## Sc5Nb2O12 [C2/m], -1.5% biaxial strain in the (100) plane
PBEsol+DMFT results
electronic specific heat coefficient Cel/T: 2.89 mJ/(mol K²)

## AlCu4 [P213]
r2SCAN results
S_vib(50 K): 12.5 J/(mol K)
S_vib(100 K): 48.5 J/(mol K)
S_vib(200 K): 112.0 J/(mol K)
S_vib(298 K): 156.0 J/(mol K)
S_vib(600 K): 239.5 J/(mol K)
S_vib(1000 K): 302.5 J/(mol K)

## SiO2-Al2O3-MgO glass (molar ratio 63.3:13:23.7)
r2SCAN+rVV10 results
remark: a learned potential made the glass
vibrational entropy (300 K): 1.72 k_B per atom
zero-point energy (ZPE): 96.5 meV/atom

## AlCrRuV [F-43m]
r2SCAN results
energy above the convex hull: 34 meV/atom
atomization energy per atom: 4.95 eV atom⁻¹
D(EF): 0.54 per eV per atom
bare electronic specific heat coefficient γ: 5.12 mJ/(mol K²)
D_calc: 7.13 g/cm^3

## Cu2Ga2S5 [P-3m1], fixed Mn2Ga2S5 cell
PBEsol+DMFT results
electronic specific heat coefficient Cel/T: 9.333 mJ/(mol K²)

## antiperovskite La3AlN [Pm-3m]
a learned potential, quasi-harmonic to first order, at constant pressure, without any electrons' part, on a structure that the potential relaxed and DFT didn't results
MLIP-predicted specific heat at constant pressure at 300 K: 118.0 J/(mol K)

## trigonal dititanium carbide (Ti2C) [R-3m]
PBEsol results
wavenumber of the lowest-lying optical phonon at the Brillouin zone centre (negative if imaginary): 273.9 cm^-1
linear CTE α_avg (300 K): 5.118 10⁻⁶/K
overall Grueneisen parameter (T = 300 K): 0.873
heat capacity Cp at 300 K: 58.02 J/(mol K)
entropy (298.15 K): 52.32 J/(mol K)

## Co2FeNi2 [R3m], (0001) in-plane biaxial strain of -0.75%
PBEsol+DMFT results
electronic specific heat coefficient Cel/T: 67.70 mJ/(mol K²)

## Cr8Ta3Ti [P3m1]
r2SCAN results
energy above the convex hull: 71 meV/atom
atomization energy per atom: 4.64 eV atom⁻¹
D(EF): 0.66 per eV per atom
bare electronic specific heat coefficient γ: 18.6 mJ/(mol K²)
D_calc: 10.27 g/cm^3
energy of formation including the spin-orbit interaction: 0.065 eV atom⁻¹

## Pd2AgAu3 [P4/mmm]
r2SCAN results
energy above the convex hull: 22 meV/atom
atomization energy per atom: 3.66 eV atom⁻¹
D(EF): 0.40 per eV per atom
bare electronic specific heat coefficient γ: 5.58 mJ/(mol K²)
D_calc: 15.26 g/cm^3
energy of formation including the spin-orbit interaction: -0.112 eV atom⁻¹

## calcium metasilicate-walstromite (CaSiO3)
r2SCAN results
constant-volume heat capacity (Cv, 50 K): 10.0 J/(mol K)
constant-volume heat capacity (Cv, 100 K): 33.0 J/(mol K)
constant-volume heat capacity (Cv, 200 K): 65.5 J/(mol K)
constant-volume heat capacity (Cv, 298 K): 84.5 J/(mol K)
constant-volume heat capacity (Cv, 600 K): 110.0 J/(mol K)
constant-volume heat capacity (Cv, 1000 K): 118.5 J/(mol K)
observed: heat capacity = 85.3 J/(mol K) (wollastonite, 298 K)

## Au8Cr [I4/mmm]
r2SCAN results
energy above the convex hull: 8 meV/atom
atomization energy per atom: 3.47 eV atom⁻¹
D(EF): 0.29 per eV per atom
bare electronic specific heat coefficient γ: 6.21 mJ/(mol K²)
D_calc: 17.33 g/cm^3
energy of formation including the spin-orbit interaction: -0.041 eV atom⁻¹